First-principles data

## IrAl<sub>3</sub> in No. 136
DFT (r2SCAN) results
states at the Fermi level per eV per atom of its element (Ir 5d): 0.070
states at the Fermi level per eV per atom of its element (Al 3p): 0.044

## CuPd<sub>4</sub>O<sub>5</sub> in No. 40
r2SCAN+U results
density: 7.78 g/cm³
energy above competing phases: 4 meV/atom

## Ca<sub>3</sub>Pt<sub>4</sub>As<sub>4</sub> in No. 47
DFT (r2SCAN) results
states at the Fermi level: 0.47 per eV per atom

## amorphous Si<sub>0.05</sub>As<sub>0.14</sub>Te<sub>0.81</sub>
r2SCAN+rVV10 results
remark: a learned potential made the glass
density: 5.422 g/cm³
Young's modulus: 18.449 GPa
mean coordination: 2.413
mean bond length: 2.729 Å
formation energy: 0.109 eV/atom

## KZnSeF in No. 186
DFT (r2SCAN) results
electron density of states mass: 0.27 m_e
effective density of conduction states at 300 K: 3.5e+18 per cm³
distance to the next conduction band: 0.27 eV
hole mass: 0.83 m_e
hole density of states mass: 2.9 m_e
effective density of valence states at 300 K: 1.2e+20 per cm³

## Sr<sub>5</sub>Bi<sub>2</sub>OS in No. 123, hole carriers
r2SCAN + SOC results
remark: The undoped crystal's own electrons and holes change the coefficient by 10 μV/K or more up to 10¹⁸ per cm³ at 900 K, and the second set's often at heavier doping and lower temperature too. Those values hang on the gap, and on giving electrons and holes the same relaxation time. r2SCAN usually makes a gap too narrow
highest power factor over relaxation time (300 K): 3.3 ×10¹⁰ W/(m K² s)
highest power factor over relaxation time (600 K): 7.2 ×10¹⁰ W/(m K² s)
highest power factor over relaxation time (900 K): 11 ×10¹⁰ W/(m K² s)

## Cu6AgZn12 in R-3
DFT (r2SCAN) results
electrons per atom (filled shells, Cu 3d): 9.8
band centre from the Fermi level (filled shells, Cu 3d): -3.48 eV
electrons per atom (filled shells, Ag 4d): 9.8
band centre from the Fermi level (filled shells, Ag 4d): -5.91 eV
electrons per atom (filled shells, Zn 3d): 10
band centre from the Fermi level (filled shells, Zn 3d): -7.97 eV

## La<sub>2</sub>MgNiO<sub>6</sub> in No. 148
r2SCAN+U results
rms displacement at 298 K (La, c): 0.070 Å
rms displacement at 298 K (La, perpendicular to c): 0.071 Å
rms displacement at 298 K (Mg, c): 0.065 Å
rms displacement at 298 K (Mg, perpendicular to c): 0.066 Å
rms displacement at 298 K (Ni, c): 0.051 Å
rms displacement at 298 K (Ni, perpendicular to c): 0.051 Å